First-principles data

1. VNi2Si3 [I-42d]: SevenNet-l3i5 (machine-learned potential) conventional cell volume 320.3 Å³, number of atoms in the cell 24